Simulation summary

[DFT (PBEsol)] intermetallic Fe2NbSn (space group Fm-3m): bulk modulus = 196 GPa
[r2SCAN+rVV10] Na2AgSnCl8 (sodium silver tin chloride) (space group P-1): volume = 25.0 Å³/atom
[r2SCAN meta-GGA] Hf2Zr2TiC3N2 (space group C2/m), dilute-limit Cu incorporation: heat of solution of Cu = 2.48 eV, heat of solution of Cu at saturation = 2.48 eV, change of volume by one atom of Cu = 8.3 Å³, excess of the heat at saturation over that from the element = 0.00 eV
[r2SCAN+rVV10] Ba6Te5S (space group C2/m): hole mass (at 15° from [10−1]) = 0.70 m_e, hole mass (along b) = 0.73 m_e, hole mass (at 15° from [101]) = 0.74 m_e
[r2SCAN+rVV10] Rb5GaCl6 (rubidium gallium chloride) (space group C2/m): electron density of states mass = 1.3 m_e, effective density of conduction states at 300 K = 3.8e+19 per cm³, distance to the next conduction band = 0.32 eV, hole mass = 9.1 m_e, hole density of states mass = 11 m_e, effective density of valence states at 300 K = 9.1e+20 per cm³
[a learned potential, on a structure that the potential relaxed and DFT didn't] Sr2Pd7H10 (strontium palladium hydride) (space group P4/mmm): volume by a learned potential, on a structure that it relaxed and DFT didn't = 10.62 Å³ per atom, formation energy by a learned potential, on a structure that it relaxed and DFT didn't = -0.251 eV per atom, energy above rivals by a learned potential, on a structure that it relaxed and DFT didn't = 58 meV per atom
[r2SCAN meta-GGA] TiTa2Si6 (titanium tantalum silicide) (space group C222): shear modulus = 150 GPa, Young's modulus = 353 GPa, Poisson ratio = 0.18, density = 7.48 g/cm³, hydrostatic bulk modulus = 180 GPa, universal anisotropy index = 0.10
[DFT (PBEsol)] Ba2Lu2Ag2SeS5 (space group Cm): lowest optical phonon at the zone centre (negative if imaginary) = 17.17 cm⁻¹
[r2SCAN meta-GGA] Sr3AlSi3 (strontium aluminum silicide) (space group C2/m): reflectance (450 nm) = 44 %, reflectance (550 nm) = 44 %, reflectance (633 nm) = 43 %, reflectance (650 nm) = 42 %
[r2SCAN meta-GGA] intermetallic Sc3PdCu2Al3 (space group P-62m): shear modulus = 45.9 GPa, Young's modulus = 121 GPa, Poisson ratio = 0.31, density = 4.89 g/cm³, hydrostatic bulk modulus = 108 GPa, universal anisotropy index = 4.3
[optB86b-vdW] CsSi2 (cesium silicide) (space group P-3m1): volume = 28.4 Å³/atom
[r2SCAN meta-GGA] intermetallic BaCa2LaCo (space group P4/mmm): calculated band gap = 0.00 eV
[r2SCAN meta-GGA] intermetallic NiPt3 (space group R-3m), neutral Ni vacancy (V_Ni), Ni-rich: formation energy = 1.36 eV
[PET-OMat-S (machine-learned potential)] Pb3HgTe4 (lead mercury telluride) (space group P-1), chemically ordered, C2/m (remark: doubtful: this method may have relaxed the cell to another structure than the given one): volume = 35.3 Å³/atom
[r2SCAN meta-GGA] BaMg4Ge3 (barium magnesium germanide) (space group P4/mmm): absorption of a small sphere in water (400 to 700 nm) = 7.7 μm²/μm³, absorption of a small sphere in water (700 to 1350 nm) = 1.6 μm²/μm³
[r2SCAN meta-GGA] intermetallic YAuGa (space group Pnma): states at the Fermi level per eV per atom of its element (Y 4d) = 0.59, states at the Fermi level per eV per atom of its element (Au 5d) = 0.081, states at the Fermi level per eV per atom of its element (Ga 4s) = 0.018, states at the Fermi level per eV per atom of its element (Ga 4p) = 0.38
[r2SCAN+U] AgNiPdO4 (space group Imma): volume = 11.7 Å³/atom
[r2SCAN+U] CuTi(PO4)2 (space group P1): volume = 12.0 Å³/atom
[r2SCAN+U] KNi3(PO4)(P2O7) (space group P2_1/c): formation energy = -2.17 eV/atom
[r2SCAN meta-GGA] intermetallic La2Y4Li5Ag (space group I4/mmm): lattice constant a = 5.234 Å, lattice constant c = 23.34 Å, density = 4.030 g/cm³, mean distance to the nearest neighbour = 3.227 Å
[HSE06 hybrid DFT] Sb2S6O21(012) surface (space group P-1), top layer O (out of SbSO), then SO (out of SO4), 2 O, Sb (out of SbO), half a layer of O, O (out of SbO), SO, S, 3 O (out of SO4), O, 3 O, O, S2O6, SbS (out of SbSO) and SbSO, from the bulk band edges: surface electron affinity = 3.42 eV
[SevenNet-0 (machine-learned potential)] LuHfNbO6 (lutetium hafnium niobium oxide) (space group P-31c): elastic constant C44 = 76.77 GPa, Poisson's ratio (Hill average) = 0.303, longitudinal speed of sound in a polycrystal = 5.544 km/s, transverse speed of sound in a polycrystal = 2.948 km/s, elastic Debye temperature = 417.3 K
[DFT (PBEsol)] kesterite Ag2ZnSiS4: density = 4.504 g/cm³, mean distance to the nearest neighbour = 2.256 Å, lattice constant a = 5.600 Å, lattice constant c = 10.29 Å, mean distance from the Ag site to its 4 nearest neighbours = 2.506 Å [measured: Ag2ZnSiS4 (monoclinic, Pc): density 4.366 g/cm³ (calculated from X-ray cell)]
[r2SCAN with spin–orbit coupling] Sr2ZrGeO6 (space group Fm-3m), p-type carriers: Seebeck coefficient at 600 K (doping 1e+18 per cm³) = 804 μV/K, Seebeck coefficient at 600 K (doping 1e+19 per cm³) = 606 μV/K, Seebeck coefficient at 600 K (doping 1e+20 per cm³) = 408 μV/K, Seebeck coefficient at 600 K (doping 1e+21 per cm³) = 214 μV/K